Calculations on the (101) face of tetragonal CaFeO2 in #113 (O-terminated, with Fe beneath, from the bulk band edges) with r2SCAN+U yield a surface EA of 2.52 eV. With GGA-PBEsol, we obtain for the (010) face of orthorhombic silver gallium oxide (AgGaO2) in #33 (10.6 Å thick layer) a surface EA of 5.96 eV. Calculations on the (31-1) face of monoclinic lead fluoride sulfate (Pb2(SO4)F2) in #15 (PbO3F-terminated, with S beneath, from the bulk band edges) with r²SCAN yield a surface EA of 2.13 eV. Calculations on the (001) surface of BiAsS3 in Pnma (19.5 Å film) with HISS yield a surface EA of 4.39 eV.